Calculated properties

Q: What does PET-MAD-S 1.6 (machine-learned potential) give for La$_2$InSn [No. 123]?
A: The volume of the conventional unit cell (4 atoms) is 121.5 Å³.

Q: What does r2SCAN give for La$_{10}$Ge$_3$Bi$_3$ [No. 189]?
A: The volume of the conventional unit cell (Z = 1) is 524.3 Å³ and the volume per atom is 32.77 Å³.